At the r²SCAN+rVV10 level, GeSiTe3 [P-31m] (600 K) shows a v_median of heat carriers along the axis of smallest κ of 1.2 km s⁻¹ and a τ_median of heat carriers along the axis of smallest κ of 18 ps. According to r²SCAN+U, Na4Mn2O5 [Fddd] (at 600 K) has a median speed of the phonons responsible for heat conduction along the easiest heat-flow direction of 3.2 km s⁻¹ and a median lifetime of phonons carrying heat along the best-conducting direction of 2.5 ps. According to r²SCAN+rVV10, Ga2Te5 [C2/m] (300 K) has a median speed of the phonons responsible for heat conduction along the easiest heat-flow direction of 1.3 km s⁻¹ and a median lifetime of phonons carrying heat along the best-conducting direction of 15 ps. According to r²SCAN+U, MnZnSi2O6 [C2/c] (300 K) has a median speed of the phonons responsible for heat conduction along the easiest heat-flow direction of 2.7 km s⁻¹ and a median lifetime of phonons carrying heat along the best-conducting direction of 5.5 ps. At the r2SCAN level, KBePO4 [Pna21] (at 300 K) shows a median speed of the phonons responsible for heat conduction along the easiest heat-flow direction of 1.8 km s⁻¹. According to r²SCAN+U, K2UF6 [P-62m] (at 300 K) has a v_median of heat carriers along the axis of smallest κ of 1.6 km s⁻¹ and a τ_median of heat carriers along the axis of smallest κ of 7.1 ps. According to r²SCAN+U, MnRb2O3 [Cmcm] (300 K) has a v_median of heat carriers along the axis of smallest κ of 1.7 km s⁻¹ and a τ_median of heat carriers along the axis of smallest κ of 3.0 ps. According to r²SCAN+rVV10, InS [P63/mmc] (300 K) has a median speed of the phonons responsible for heat conduction along the easiest heat-flow direction of 1.5 km s⁻¹ and a median lifetime of phonons carrying heat along the best-conducting direction of 39 ps.